First-principles data

Task: estimate the r²SCAN result for InAuS3 (C2/c).
Answer: cell volume (Z = 4) 444.6 Å³

Q: What does PET-OMat-S (machine-learned potential) give for shandite Co3Sn2S2?
A: The cell volume (hexagonal axes, 21 atoms) is 330.8 Å³.

Q: What does PET-OMat-S (machine-learned potential) give for CuZn7C2 (P4/mmm)?
A: The cell volume (Z = 1) is 143.4 Å³ and the volume per atom is 14.34 Å³.

Q: What does r²SCAN+rVV10 give for selenium monoxide (P1)?
A: The cell volume (Z = 24) is 916.3 Å³ and the volume per atom is 19.09 Å³.

Q: What does MACE-MPA-0 (machine-learned potential) give for La3Tl3Se2STe3 (Cm)?
A: The cell volume (24 atoms) is 851.8 Å³.

Q: What does PET-OMAD-S (machine-learned potential) give for VCoSi (F-43m)?
A: The cell volume (Z = 4) is 154.5 Å³.

Task: estimate the HSE06 result for BaPbHfZrO6 (F-43m).
Answer: cell volume 576.8 Å³, number of atoms in the cell 40 and volume per atom 14.42 Å³

Q: What does SevenNet-0 (machine-learned potential) give for lanthanum aluminate (I4/mcm)?
A: The cell volume is 222.7 Å³, the number of formula units Z is 4 and the volume per atom is 11.13 Å³.

Task: estimate the PET-MAD-S 1.6 (machine-learned potential) result for GeSnC2 (R3m).
Answer: cell volume (hexagonal axes, 12 atoms) 174.0 Å³

Q: What does r²SCAN give for Sr3Cl2F4 (I4/mmm)?
A: The cell volume is 334.3 Å³ and the number of formula units Z is 2.

Task: estimate the HSE06 result for cadmium pyroantimonate (Imma).
Answer: cell volume (Z = 4) 546.0 Å³

Task: estimate the MACE-MPA-0 (machine-learned potential) result for Sc2TiBiO6 (R3).
Answer: cell volume (hexagonal axes, Z = 3) 382.3 Å³